Simulation summary

- MgTi2O4 in Imma: r2SCAN+U average Bader volume per Mg atom 4.5 Å³, average Bader volume per Ti atom 8.9 Å³, average Bader volume per O atom 13.8 Å³
- ErNiP in P63/mmc: r²SCAN Re(ε) at 633 nm -1.6, imaginary dielectric function ε_2(633 nm) 16
- amorphous SbTeSe (atomic ratio Sb:Te:Se = 25:40:35): r2SCAN with HSE06's shift (remark: a learned potential made the glass) n (λ = 1550 nm) 4.223
- SrCaZnGa in Amm2: r²SCAN (ρλ)_max (worst transport axis) 40.9 ×10⁻¹⁶ Ω m²
- alpha-quartz germanium oxide, Al_Ge-Vac_O associate: HSE06 total spin moment for q = +1 0 μB, total spin moment for q = 0 1 μB, total spin moment for q = -1 0 μB
- AgRhMo2O8 in P-3m1: r2SCAN shifted to the HSE06 gap RI (long-wavelength limit) 2.21, ε_∞ 4.89, 589 nm refractive index 2.31, Δn (long-wavelength limit) 0.090, birefringence at 589 nm 0.145, V_d 14
- Hf2Zr6Pd3Ag in P4/mmm: r²SCAN Hf 5d partial density of states at the Fermi level per eV per Hf atom 0.52, Zr 4d partial density of states at the Fermi level per eV per Zr atom 0.64, Pd 4d partial density of states at the Fermi level per eV per Pd atom 0.26, Ag 4d partial density of states at the Fermi level per eV per Ag atom 0.041
- Cs2CdNiF6 in Fm-3m: r2SCAN+U shifted to the HSE06 gap RI (long-wavelength limit) 1.60, ε_∞ 2.56, 589 nm refractive index 1.61, V_d 69, E_onset (direct absorption, α = 1/μm) 6.17 eV, theoretical excess of the optical onset over the energy gap 0.54 eV
- HfW2O8 in P-3m1, -0.8% biaxial strain in the (0001) plane: r2SCAN+D3(BJ) min. optical phonon freq. at Γ (imag. as negative) 18.44 cm⁻¹
- calcium diazide (Ca(N3)2) in Fddd, electron carriers: HSE06 + SOC S at carrier concentration 1e+18 cm⁻³ and T = 300 K -482 μV/K, S at carrier concentration 1e+19 cm⁻³ and T = 300 K -287 μV/K, S at carrier concentration 1e+20 cm⁻³ and T = 300 K -117 μV/K, S at carrier concentration 1e+21 cm⁻³ and T = 300 K -51 μV/K
- KCoIrCl6 in C2: r2SCAN+U+rVV10 hole effective mass at 7° from the a axis 4.2 m0, hole effective mass along the b axis 6.1 m0, effective mass of holes at 7° to the ab-plane normal 7.0 m0
- HfTiSnS6 in R-3, uniaxial strain ε = +0.75% along [11-20]: rev-vdW-DF2 strain-induced change in total energy 0.338 meV atom⁻¹, applied uniaxial stress (σ > 0 for tension) 0.770 GPa